Computed values

Crystal & Space group & Method & Remark & Result \\
\hline
LuAsO3 & R3m & r²SCAN+D3(BJ) & - & volume of the conventional unit cell (hexagonal axes, Z = 3) 243.9 Å³; volume per atom 16.26 Å³ \\
lanthanum aluminum indium oxide (La2AlInO6) & R-3 & SevenNet-0 (machine-learned potential) & - & volume of the unit cell (hexagonal axes) 383.9 Å³; number of formula units Z 3 \\
h-terbium indate & - & HSEsol & - & volume of the unit cell 412.5 Å³; number of atoms in the cell 30 \\
In4BAs4Sb & R3m & PET-OMat-S (machine-learned potential) & - & cell volume V (hexagonal axes, 30 atoms) 833.8 Å³ \\
hafnium tungsten oxide (HfWO4) & C2/m & MACE-MPA-0 (machine-learned potential) & doubtful: it relaxed to a cell whose proportions differ from the given one's by over 8% & cell volume (Z = 4) 335.6 Å³; volume per atom 13.98 Å³ \\
niobium vanadium silicide (Nb2V3Si) & P63/mmc & r²SCAN & - & conventional cell volume 175.8 Å³; number of atoms in the cell 12 \\
Ba-Mg-Al-Ga compound BaMgAl2Ga & F222 & HSEsol & - & unit cell volume 481.3 Å³; number of formula units Z 4 \\
GeSi6C7 & R3m & GGA-PBEsol & - & volume of the conventional unit cell (hexagonal axes, Z = 3) 443.2 Å³ \\
Zr-Cu-Ga compound Zr2CuGa3 & R-3m & GGA-PBEsol & - & unit cell volume (hexagonal axes) 289.5 Å³; number of formula units Z 3; volume per atom 16.08 Å³ \\
LiSb3O4Cl2 & Amm2 & GGA-PBEsol & - & unit cell volume (20 atoms) 323.0 Å³; volume per atom 16.15 Å³ \\
vanadium molybdenum sulfide (VMoS4) & P-6m2 & PBE+D3(BJ) & - & volume of the conventional unit cell 101.3 Å³; number of formula units Z 1 \\
silver platinum silicide (Ag3Pt3Si2) & Pmmm & MACE-MPA-0 (machine-learned potential) & - & cell volume V (Z = 1) 126.2 Å³ \\
KBaAgGeTe4 & I222 & r²SCAN+rVV10 & - & cell volume 513.8 Å³; number of formula units Z 2 \\
Al7AsSb6 & I-4m2 & HSE & - & volume of the unit cell (Z = 2) 794.4 Å³ \\
K2PdCl4F2 & I4/mmm & r²SCAN & - & unit cell volume (Z = 2) 414.7 Å³; volume per atom 23.04 Å³ \\
Pt5Te & C2/m & GGA-PBEsol & - & conventional cell volume 193.6 Å³; number of atoms in the cell 12 \\
PbCdAl2Hf9N6 & P3m1 & GGA-PBEsol & - & unit-cell volume (Z = 1) 283.9 Å³ \\
copper bismuth chloride (CuBiCl4) & C2/m & PBE+D3(BJ) & - & conventional cell volume 304.2 Å³; number of atoms in the cell 12 \\
Mg-La compound Mg3La2 & C2/m & HSE & doubtful: the cells may differ in a second way, such as a distortion that only some of them made, so their differences needn't come from the stated change & unit-cell volume (Z = 2) 294.7 Å³ \\
Pb2Zn5S5Te2 & R3m & r²SCAN+SOC & - & unit cell volume (hexagonal axes) 1088 Å³; number of formula units Z 3; volume per atom 25.90 Å³ \\
zinc indium tin phosphide (ZnIn2SnP4) & I-4 & r²SCAN & - & volume of the unit cell 386.1 Å³; number of atoms in the cell 16 \\
rubidium lithium cobalt fluoride (Rb2LiCoF6) & Immm & r²SCAN+U & - & volume of the unit cell (Z = 2) 272.4 Å³; volume per atom 13.62 Å³ \\
BPH5Br & Cmc21 & PET-OMAD-S+D3(BJ) (machine-learned potential) & - & cell volume V 406.0 Å³; number of formula units Z 4 \\
B2 TiPd & - & PW91 & - & cell volume (Z = 1) 31.99 Å³; volume per atom 15.99 Å³ \\
Ti-Mn-Al-Tl compound Ti6Mn3Al2Tl & Cmmm & r²SCAN & - & unit cell volume 362.1 Å³; number of atoms in the cell 24 \\
SrTlB2O6 & R-3 & HSE & - & unit cell volume (hexagonal axes, 30 atoms) 390.4 Å³ \\
NdMo2O7 & Cmcm & r²SCAN & - & unit cell volume 510.4 Å³; number of atoms in the cell 40; volume per atom 12.76 Å³ \\
InN (indium(III) nitride) & P63/mmc & MACE-MPA-0 (machine-learned potential) & - & unit-cell volume 52.61 Å³; number of formula units Z 2; volume per atom 13.15 Å³ \\
Al3GaSe4TeS & Pm & GGA-PBEsol & - & unit-cell volume 549.2 Å³; number of formula units Z 2 \\
InTe (indium monotelluride) & P63/mmc & DFT-LDA & - & conventional cell volume 276.0 Å³; number of atoms in the cell 8 \\
reidite (zirconium orthosilicate) & I41/a & r²SCAN & - & cell volume (Z = 4) 235.7 Å³ \\
nickel platinum silicide (NiPt3Si4) & P21/m & r²SCAN & - & unit-cell volume (16 atoms) 229.1 Å³ \\